Simulation summary

compound & symmetry & functional & remark & result \\
\hline
SrCu2O2 & I41/amd & rigid-ion Morse (force field) & doubtful: it relaxed to a cell whose proportions differ from the given one's by over 8% & cell volume V (Z = 4) 273.4 Å³; volume per atom 13.67 Å³ \\
AgInTe2 & I-42d & r²SCAN & - & cell volume V 544.9 Å³; number of atoms in the cell 16 \\
Mn2BeAl & F-43m & OFR2 & - & unit cell volume (Z = 4) 166.9 Å³ \\
Ta4Se3S5 & P3m1 & r2SCAN+D3(BJ) & - & conventional cell volume 245.1 Å³; number of formula units Z 1 \\
MgB2SeS3 & Cm & PET-OMat-S+D3(BJ) (machine-learned potential) & - & unit-cell volume 240.6 Å³; number of atoms in the cell 14 \\
Nb2Ni3Co & R-3m & HSE & - & unit-cell volume (hexagonal axes) 225.8 Å³; number of atoms in the cell 18 \\
BiScTeO6 & P-31c & r²SCAN & - & conventional cell volume (Z = 2) 243.4 Å³; volume per atom 13.52 Å³ \\
ordered W0.5Mo0.5Se0.25Te1.75 & P3m1 & r2SCAN+rVV10 & - & unit cell volume (12 atoms) 301.4 Å³; volume per atom 25.12 Å³ \\
Cs3SnF5 & Pm & r²SCAN & - & cell volume V 225.3 Å³; number of atoms in the cell 9 \\
WNb & Cmmm & PET-OMat-S (machine-learned potential) & - & conventional cell volume (4 atoms) 68.34 Å³; volume per atom 17.08 Å³ \\
In2GaAl2As5 & R3m & GGA-PBEsol & - & volume of the unit cell (hexagonal axes) 746.0 Å³; number of atoms in the cell 30 \\
Sn3N4 & P31c & PET-OMAD-S (machine-learned potential) & - & volume of the unit cell 473.3 Å³; number of formula units Z 4 \\
PrFe2Si2 & I4/mmm & r²SCAN & - & cell volume (Z = 2) 167.6 Å³ \\
Sc2CCl2 & R-3m & HSE06+D3(BJ) & - & unit cell volume (hexagonal axes, 15 atoms) 260.1 Å³ \\
Hf5Nb3 & Pmma & GGA-PBEsol & - & volume of the unit cell (80 atoms) 1607 Å³ \\
Sn5S6 & C2/m & r2SCAN+rVV10 & - & volume of the conventional unit cell 535.5 Å³; number of formula units Z 2; volume per atom 24.34 Å³ \\
Fe3GaO4F4 & Pm & r2SCAN+U & - & conventional cell volume (Z = 1) 131.3 Å³; volume per atom 10.94 Å³ \\
La3Au2Ga9 & Immm & r²SCAN & - & cell volume V 574.3 Å³; number of formula units Z 2 \\
Ba2MgF6 & Cmce & r²SCAN & - & volume of the unit cell (Z = 4) 533.2 Å³ \\
Cr2PdNi3P3 & Amm2 & SevenNet-l3i5 (machine-learned potential) & - & conventional cell volume 211.4 Å³; number of formula units Z 2; volume per atom 11.74 Å³ \\
Ni (nickel) & Fd-3m & MACE-MPA-0 (machine-learned potential) & - & unit cell volume (24 atoms) 275.2 Å³; volume per atom 11.47 Å³ \\
Y2CS & P63/mmc & PET-MAD-S 1.6 (machine-learned potential) & - & unit cell volume (8 atoms) 154.5 Å³ \\
ordered TiTa0.5Nb0.5Al6 & Pmmm & SevenNet-l3i5 (machine-learned potential) & - & cell volume 255.4 Å³; number of atoms in the cell 16; volume per atom 15.96 Å³ \\
rock-salt zinc monoxide & Fm-3m & rigid-ion Morse (force field) & - & unit cell volume (8 atoms) 72.43 Å³ \\
NbMoMn3P5 & Pnma & r2SCAN+rVV10 & - & volume of the conventional unit cell 578.0 Å³; number of atoms in the cell 40 \\
Au6Sn5 & C2/c & r²SCAN & - & conventional cell volume 993.5 Å³; number of formula units Z 4 \\
Mg5RhCu & Cmcm & r²SCAN & - & unit cell volume (Z = 4) 520.5 Å³ \\
SnSb2Te3 & P3m1 & r²SCAN & - & unit cell volume (18 atoms) 596.0 Å³; volume per atom 33.11 Å³ \\
Y6SiC2I6 & C2/m & LDA & - & conventional cell volume (Z = 2) 810.9 Å³ \\
Cr2Ti2O7 & P-1 & r2SCAN+U & - & unit-cell volume (22 atoms) 225.7 Å³ \\
Mg2InN & Cmcm & r²SCAN & - & volume of the unit cell 268.6 Å³; number of formula units Z 4 \\
HfPtS4 & P2/m & vdW-DF-C09 & - & cell volume V 117.8 Å³; number of formula units Z 1; volume per atom 19.64 Å³ \\